[DFT (PBEsol)] Bi2AlFeO6 (R3) (remark: not the ground state): volume of the conventional unit cell (hexagonal axes, Z = 3) = 351.8 Å³
[PBE+D3(BJ)] WZrSe4 (P-6m2): volume of the conventional unit cell = 131.9 Å³, number of formula units Z = 1
[DFT (PBEsol)] VNbO4 (Cmmm): volume of the conventional unit cell = 129.2 Å³, number of formula units Z = 2
[MACE-MPA-0 (machine-learned potential)] Li-Ta-Ir-Al compound LiTaIrAl (F-43m, no. 216): volume of the conventional unit cell = 231.8 Å³, number of formula units Z = 4
[DFT (r2SCAN)] lead zinc nitride PbZn2N2 (P2/m, no. 10): volume of the conventional unit cell = 74.50 Å³, number of formula units Z = 1, volume per atom = 14.90 Å³
[DFT (r2SCAN)] Ti3SeS (Cmcm, no. 63): volume of the conventional unit cell (Z = 4) = 368.9 Å³, volume per atom = 18.45 Å³
[DFT (LDA)] CaGaBSnO6 (R3, no. 146): volume of the conventional unit cell (hexagonal axes) = 349.8 Å³, number of atoms in the cell = 30
[DFT (LDA)] phosphorus triiodide (P63, no. 173): volume of the conventional unit cell = 258.4 Å³, number of atoms in the cell = 8
[r2SCAN+rVV10] Y4CoSc3W4O24 (Cc): volume of the conventional unit cell (Z = 4) = 1691 Å³
[DFT (PBEsol)] Sc-Zn-Hg-Al compound Sc6ZnHg2Al3 (Cmmm, no. 65): volume of the conventional unit cell (Z = 2) = 466.8 Å³, volume per atom = 19.45 Å³
[r2SCAN+U] cadmium gold oxide CdAu2O4 (I41/amd, no. 141): volume of the conventional unit cell (28 atoms) = 439.9 Å³
[DFT (PBEsol)] Ir2GeSi2 (I4/mmm, no. 139): volume of the conventional unit cell = 158.1 Å³, number of atoms in the cell = 10, volume per atom = 15.81 Å³
[DFT (PBEsol)] magnesium molybdate (P4/nbm, no. 125): volume of the conventional unit cell (Z = 2) = 127.2 Å³, volume per atom = 10.60 Å³
[MACE-MPA-0 (machine-learned potential)] Ti-Rh-Cu-Al compound TiRhCuAl (P4mm, no. 99): volume of the conventional unit cell = 56.15 Å³, number of formula units Z = 1
[DFT (r2SCAN)] Zr-Pd-In compound Zr3Pd4In2 (P-3m1, no. 164): volume of the conventional unit cell (9 atoms) = 165.1 Å³
[PET-OMat-S (machine-learned potential)] europium tin nitride EuSnN2 (P3m1, no. 156): volume of the conventional unit cell = 73.89 Å³, number of formula units Z = 1
[DFT (PBEsol)] Cu-Rh-Al compound CuRh5Al9 (R3, no. 146): volume of the conventional unit cell (hexagonal axes, 45 atoms) = 681.5 Å³, volume per atom = 15.14 Å³
[MACE-MPA-0 (machine-learned potential)] potassium cyanide (Pmmn, no. 59) (remark: doubtful: it relaxed to a cell whose proportions differ from the given one's by over 8%): volume of the conventional unit cell = 138.2 Å³, number of atoms in the cell = 6
[DFT (r2SCAN)] Pd6GaBi (P4/mmm): volume of the conventional unit cell = 127.2 Å³, number of formula units Z = 1
[DFT (r2SCAN)] Cr-Ga compound CrGa4 (Im-3m, no. 229): volume of the conventional unit cell (10 atoms) = 175.6 Å³
[Stillinger-Weber (force field)] zinc cadmium sulfide Zn3Cd5S8 (Pm, no. 6): volume of the conventional unit cell = 365.2 Å³, number of formula units Z = 1, volume per atom = 22.82 Å³
[r2SCAN+rVV10] SiPSe (P21/c, no. 14): volume of the conventional unit cell (24 atoms) = 563.5 Å³, volume per atom = 23.48 Å³
[optPBE-vdW] barium hexafluoroplatinate (R-3m, no. 166): volume of the conventional unit cell (hexagonal axes, 24 atoms) = 364.4 Å³
[DFT (r2SCAN)] lanthanum rhodium oxide La2Rh2O7 (Fd-3m, no. 227): volume of the conventional unit cell = 1145 Å³, number of atoms in the cell = 88
[DFT (r2SCAN)] calcium zinc germanide Ca2ZnGe (Fm-3m, no. 225): volume of the conventional unit cell (Z = 4) = 381.8 Å³, volume per atom = 23.86 Å³
[DFT (r2SCAN)] Ti2Fe2Rh2SiAl (P-4m2, no. 115): volume of the conventional unit cell = 102.8 Å³, number of atoms in the cell = 8
[DFT (PBEsol)] lithium gallium molybdenum oxide LiGaMo2O8 (P-1, no. 2): volume of the conventional unit cell = 310.3 Å³, number of atoms in the cell = 24
[DFT (PBEsol)] gallium aluminum indium nitride Ga3AlIn2N6 (P31m, no. 157): volume of the conventional unit cell = 149.6 Å³, number of formula units Z = 1
[DFT (PBE)] ZrSiC2 (P3m1, no. 156): volume of the conventional unit cell = 107.7 Å³, number of atoms in the cell = 8
[r2SCANh] TiZn16Sn8Si7P32 (P-4, no. 81): volume of the conventional unit cell (64 atoms) = 1330 Å³
[DFT (PBE)] Y2Zn2Ge2Te (R-3m, no. 166): volume of the conventional unit cell (hexagonal axes) = 488.7 Å³, number of atoms in the cell = 21
[rev-vdW-DF2] Ta-Ni-Ir compound TaNiIr2 (I-4m2, no. 119): volume of the conventional unit cell (Z = 2) = 114.0 Å³